Calculations on Sr$_2$GaZrS$_5$ in Cmc2$_1$, orthorhombic with r²SCAN yield a hull distance of 73 meV per atom, an energy of cohesion of 4.80 eV atom⁻¹, a D(E$_F$) of 0.22 per eV per atom, a bare Sommerfeld coefficient of 4.59 mJ/(mol K²) and a crystal density of 3.98 g/cm³. With PBEsol+DMFT, we obtain for Mn2N in Pnnm a γ of 50.52 mJ/(mol K²).